Simulation summary

[r²SCAN] strontium pyrotantalate (Sr₂Ta₂O₇) (Cmcm), (010) surface plane, Sr-terminated, with 2 O beneath: energy of filled surface states above the top of the valence band = 0.11 eV, mean tensile surface stress (τ_11 + τ_22)/2 = 0.1 N/m
[r²SCAN] Pt₃Sc₂Ge₂ (Pbam): total DOS at the Fermi energy calculated with SOC = 0.22 per eV per atom
[r²SCAN+U] Sr3CrSn2O9 (C2/m): modulus of rigidity = 98.3 GPa, Young's modulus = 248 GPa, negative ratio of transverse to axial strain = 0.26, mass per unit volume = 6.10 g/cc, bulk modulus −V(∂P/∂V) = 171 GPa, elastic anisotropy index Aᵁ = 0.03
[r²SCAN] Al₂USi (P4/mmm): size of the spin moment per uranium atom with spin-orbit interaction included = 1.83 μB
[HSE] Sn₃In₄O₁₂ (P1), mercury on the indium site (Hg_In) (site 3 of 4), 1 in every 8 substituted: computed max. energy gap near E_F = 1.491 eV, computed gap between the highest occupied and lowest unoccupied levels = 1.491 eV, net magnetic moment of the simulation cell (spin only) = 1 μB, maximum spin magnetic moment on a single atom = 0.262 μB [experimental value: Sn3In4O12 (R-3): optical gap = 3.5 eV (rough estimate from transmission spectrum, degenerate n-type sputtered film, optical transmission)]
[r²SCAN] IrP₄ (P2₁/c): total DOS at the Fermi energy calculated with SOC = 0.14 per eV per atom, spin-orbit-corrected cohesive energy E_coh = 4.47 eV atom⁻¹
[r²SCAN] ZnCu₄Y₂Si₃ (P4̄m2): unscreened free-carrier plasma energy ħω_p = 5.11 eV, lowest unscreened intraband plasma energy over electric-field directions = 4.68 eV, lowest volume plasmon energy E_p = 15.39 eV, plasmonic quality factor −ε_1/ε_2 at 633 nm = 0.08, solar absorptance of an opaque sample = 42 %, VLT (10 nm film) = 37 %
[GGA-PBEsol] Au2AgGa (R-3m): mass per unit volume = 14.19 g/cc, average nearest-neighbour interatomic distance = 2.757 angstrom, cell parameter a = 2.953 angstrom, unit-cell edge length c = 26.58 angstrom, ⟨d_NN⟩ (Ga site, 12-fold coordination) = 2.835 angstrom